orthorhombic Y3ScZn (Cmcm)
functional: DFT-r2SCAN
convex hull distance ΔE_hull: 59 meV atom⁻¹
crystal binding energy relative to isolated atoms: 3.68 eV/atom
DOS at the Fermi level: 0.96 per eV per atom
unenhanced Sommerfeld coefficient γ: 11.35 mJ/(mol K²)
calculated density: 4.61 g cm⁻³

Mg2Fe3Al (R-3m)
functional: PBEsol+DMFT
coefficient of the T-linear term in the electronic heat capacity: 89.34 mJ/(mol K²)

tetragonal TaCo4Ge5 (P4/mmm)
functional: PBEsol+DMFT
coefficient of the T-linear term in the electronic heat capacity: 35.57 mJ/(mol K²)

orthorhombic Ni5Rh2Zn (Fmmm)
functional: DFT-r2SCAN
convex hull distance ΔE_hull: 60 meV atom⁻¹
crystal binding energy relative to isolated atoms: 4.50 eV/atom
DOS at the Fermi level: 0.70 per eV per atom
unenhanced Sommerfeld coefficient γ: 13.20 mJ/(mol K²)
calculated density: 9.95 g cm⁻³

cubic Nb6PtAl (Pm-3)
functional: DFT-r2SCAN
convex hull distance ΔE_hull: 16 meV atom⁻¹
crystal binding energy relative to isolated atoms: 6.34 eV/atom
DOS at the Fermi level: 1.33 per eV per atom
unenhanced Sommerfeld coefficient γ: 25.04 mJ/(mol K²)
calculated density: 9.34 g cm⁻³
formation energy per atom including spin-orbit coupling: -0.366 eV/atom

amorphous Si38B37H25 at 2.259 g/cm³
functional: r²SCAN+rVV10
remark: a learned potential made the glass
vibrational contribution to the entropy at 300 K: 1.37 k_B per atom
zero-point energy: 133 meV atom⁻¹

hexagonal Ni7Sn (P-6m2)
functional: PBEsol+DMFT
coefficient of the T-linear term in the electronic heat capacity: 96.32 mJ/(mol K²)

monoclinic Ce2YSc3P6 (C2/m)
functional: DFT-r2SCAN
convex hull distance ΔE_hull: 33 meV atom⁻¹
crystal binding energy relative to isolated atoms: 5.42 eV/atom
DOS at the Fermi level: 0.67 per eV per atom
unenhanced Sommerfeld coefficient γ: 19.0 mJ/(mol K²)
calculated density: 4.41 g cm⁻³

tetragonal Ti4NbCo (P4/mmm)
functional: DFT-r2SCAN
convex hull distance ΔE_hull: 71 meV atom⁻¹
crystal binding energy relative to isolated atoms: 5.05 eV/atom
DOS at the Fermi level: 1.11 per eV per atom
unenhanced Sommerfeld coefficient γ: 15.72 mJ/(mol K²)
calculated density: 5.92 g cm⁻³

rhombohedral La6O8Se (R-3)
functional: DFT-r2SCAN
phonon entropy Sph(50 K): 44 J/(mol K)
phonon entropy Sph(100 K): 132 J/(mol K)
phonon entropy Sph(200 K): 297 J/(mol K)
phonon entropy Sph(298 K): 420 J/(mol K)
phonon entropy Sph(600 K): 664 J/(mol K)
phonon entropy Sph(1000 K): 850 J/(mol K)

BaPd3Ga2 (P6/mmm)
functional: DFT-r2SCAN
convex hull distance ΔE_hull: 0.0 meV atom⁻¹
crystal binding energy relative to isolated atoms: 4.11 eV/atom
DOS at the Fermi level: 0.22 per eV per atom
unenhanced Sommerfeld coefficient γ: 3.18 mJ/(mol K²)
calculated density: 8.56 g cm⁻³

tetragonal WPt2Ni (I-4m2)
functional: PBEsol+DMFT
coefficient of the T-linear term in the electronic heat capacity: 6.644 mJ/(mol K²)

monoclinic VMo2PtTe8 (P2/m)
functional: PBEsol+DMFT
coefficient of the T-linear term in the electronic heat capacity: 54.11 mJ/(mol K²)

L21 TiAu2In
functional: DFT-PBEsol
lowest zone-center optical phonon frequency (negative if imaginary): 84.17 cm⁻¹
mean coefficient of linear thermal expansion at T = 300 K: 14.76 10⁻⁶/K
average Grüneisen parameter at 300 K: 2.754
constant-pressure heat capacity at 300 K: 102.28 J/(mol K)
standard entropy at 298.15 K: 188.96 J/(mol K)

monoclinic Mg2Ag3Ga (P2/m)
functional: DFT-r2SCAN
convex hull distance ΔE_hull: 23 meV atom⁻¹
crystal binding energy relative to isolated atoms: 2.61 eV/atom
DOS at the Fermi level: 0.26 per eV per atom
unenhanced Sommerfeld coefficient γ: 3.66 mJ/(mol K²)
calculated density: 7.00 g cm⁻³

tetragonal HoCr4Al8 (I4/mmm)
functional: DFT-r2SCAN
convex hull distance ΔE_hull: 0.0 meV atom⁻¹
DOS at the Fermi level: 0.28 per eV per atom
unenhanced Sommerfeld coefficient γ: 8.7 mJ/(mol K²)
calculated density: 4.66 g cm⁻³
net magnetisation without the 4f contribution: 0.00 μB per formula unit